compound & symmetry & functional & result \\
\hline
Be2Si2AsP3 & C2, monoclinic & r²SCAN & valence-band hole effective mass at an angle of 19° to a 0.34 mₑ; effective mass of holes in the b direction 0.41 mₑ; m_h* (19° from c*) 0.51 mₑ \\
CaZnAs & C2/m, monoclinic & r²SCAN & hole effective mass at 22° from [10−1] 0.30 mₑ; effective mass of holes in the b direction 0.78 mₑ; hole effective mass at 2° from [101] 2.4 mₑ \\
Ca4Te3I2 & C2/m, monoclinic & r²SCAN+rVV10 & valence-band hole effective mass at an angle of 6° to a 0.84 mₑ; effective mass of holes in the b direction 0.86 mₑ; m_h* (6° from c*) 3.3 mₑ \\
C7H5CuN4S & P2_1/c, monoclinic & r²SCAN+rVV10 & hole effective mass along c 1.4 mₑ; effective mass of holes in the b direction 17 mₑ \\
C9H13NO3 & P-1, triclinic & r²SCAN+rVV10 & m_h* (5° from c*) 2.4 mₑ; hole effective mass at 14° from [1−10] 4.9 mₑ; valence-band hole effective mass at an angle of 19° to a 13 mₑ \\
SrZrN2 & P4/nmm & r²SCAN & ab-plane hole mass 0.48 mₑ; hole effective mass along c 4.8 mₑ \\
Cr2Ti6O15 & P-1, triclinic & r²SCAN+U & effective mass of holes in the b direction 9.2 mₑ \\
C12H11Br2NO4 & P-1, triclinic & r²SCAN+rVV10 & hole effective mass at 8° from [1−10] 3.2 mₑ; hole effective mass at 20° from [110] 6.8 mₑ; m_h at 8° to [001] 39 mₑ \\
Zr3TiS8 & R-3m, rhombohedral & r²SCAN+rVV10 & ab-plane hole mass 1.7 mₑ; hole effective mass along c 0.41 mₑ \\
C14H12CaN2O10 & P-1 & r²SCAN+rVV10 & hole effective mass at 22° from [1−11] 12 mₑ; m_h* (19° from a*) 18 mₑ; hole effective mass at 17° from [011] 41 mₑ \\
Cs2GeS3 & C2/m, monoclinic & r²SCAN+rVV10 & effective mass of holes in the b direction 2.5 mₑ; valence-band hole effective mass at an angle of 19° to a 4.2 mₑ; m_h* (19° from c*) 5.2 mₑ \\
lithium strontium orthosilicate & P3_121, trigonal & r²SCAN & ab-plane hole mass 7.8 mₑ; hole effective mass along c 4.8 mₑ \\
K2CdPb & Cmcm, orthorhombic & r²SCAN & m*_h,a 0.34 mₑ; hole effective mass along c 0.81 mₑ; effective mass of holes in the b direction 2.3 mₑ \\
C10H18P2Pb & C2/c, monoclinic & r²SCAN+rVV10 & hole effective mass along c 0.56 mₑ; effective mass of holes in the b direction 1.9 mₑ \\
lithium copper vanadate & Imma, orthorhombic & r²SCAN & hole effective mass along c 2.3 mₑ; effective mass of holes in the b direction 3.2 mₑ; m*_h,a 5.3 mₑ \\
RaZrN2 & P4/nmm, tetragonal & r²SCAN & ab-plane hole mass 0.64 mₑ; hole effective mass along c 1.8 mₑ \\
CoMnCrO4 & P4_122, tetragonal & r²SCAN+U & ab-plane hole mass 9.4 mₑ; hole effective mass along c 3.2 mₑ \\
boron suboxide & Cmcm, orthorhombic & r²SCAN & effective mass of holes in the b direction 0.38 mₑ; m*_h,a 0.78 mₑ; hole effective mass along c 0.86 mₑ \\
SrSc2S4 & Cmcm, orthorhombic & r²SCAN & hole effective mass along c 0.69 mₑ; m*_h,a 1.4 mₑ; effective mass of holes in the b direction 1.5 mₑ \\
LiCmO2 & P21/c & r²SCAN & effective mass of holes in the b direction 6.1 mₑ; m_h at 13° to [001] 6.1 mₑ; m_h* (13° from a*) 16 mₑ \\
RbAu2SbSe4 & I222, orthorhombic & r²SCAN+rVV10 & effective mass of holes in the b direction 0.37 mₑ; hole effective mass along c 0.61 mₑ; m*_h,a 2.0 mₑ \\
Ba2GeS3F2 & Pnma, orthorhombic & r²SCAN & m*_h,a 0.65 mₑ; hole effective mass along c 3.3 mₑ; effective mass of holes in the b direction 29 mₑ \\
C15H16N2O & Cc, monoclinic & r²SCAN+rVV10 & m_h at 7° to [001] 1.2 mₑ; m_h* (7° from a*) 6.0 mₑ \\
Tl3OsBr7 & P1, triclinic & r²SCAN+rVV10 & m_h* (21° from a*) 3.6 mₑ; hole effective mass m_h* at 24° from [010] 4.7 mₑ; hole effective mass at 18° from [1−11] 10 mₑ \\